At the derived from AMSET without the carriers' screening of phonons (r2SCAN's bands fitted to HSE06's, with spin-orbit coupling), and from the phonons' Boltzmann equation (r2SCAN) level, Y3GaTe6 in Cmc21 (temperature: 300) shows a p-type zT_max at 900 K with κ_lat extrapolated from 300 K of 0.85.